Calculated properties

| Compound | Space group | Case | Functional | Energy of Mn²⁺'s emission from r2SCAN+U [eV] |
|---|---|---|---|---|
| Pb₃ZnSi₅O₁₄ | P321 | - | r2SCAN+U, scaled to measurement | 1.71 |
| B4 MgS | - | - | r2SCAN+U, scaled to measurement | 2.37 |
| BiCd₂O₂(PO₄) | Cmc2₁ | - | r2SCAN+U, scaled to measurement | 1.89 |
| La₂MgGa₂O₇ | P-42₁m | ion: Mn2+ | r2SCAN+U, scaled to measurement | 2.23 |